DFT results

HSEsol gives MgZnBe4N4 (space group No. 160) a volume of the unit cell (hexagonal axes) of 232.2 Å³ and a number of formula units Z of 3. SOGGA predicts that AgScGeS4 (space group No. 82) (remark: doubtful: it relaxed to a cell whose proportions differ from the given one's by over 8%) has a unit-cell volume of 330.8 Å³ and a number of formula units Z of 2.